{"compound": "Pt2Al3Si", "space_group": "Cmc21", "method": "DFT-r2SCAN", "net magnetic moment μ [μB per atom]": 0.00}
{"compound": "CsUCl₆", "space_group": "R3̄m", "method": "r²SCAN+U shifted to the HSE06 gap", "direct-transition absorption onset at α = 1 × 10⁴ cm⁻¹ [eV]": 3.91, "calculated offset of the absorption onset above the band gap [eV]": 0.21, "direct-transition absorption onset at α = 10 × 10⁴ cm⁻¹ [eV]": 4.26, "optical absorption coefficient for vertical transitions at a wavelength of 589 nm [per μm]": 0.00, "η_max of an ideal 0.5 μm thick solar cell (direct transitions only) [%]": 0.1}
{"compound": "TaTiIr₁₀", "space_group": "Pmmm", "system": "(001)-plane biaxial strain: -2%", "method": "PET-OMat-S (machine-learned potential)", "cell volume per atom [Å³ per atom]": 14.5}
{"compound": "NaSrLaBr₆", "space_group": "P3", "method": "MACE-MPA-0 (machine-learned potential)", "softest optical mode frequency at q = 0 (negative if unstable) [cm-1]": 48.53}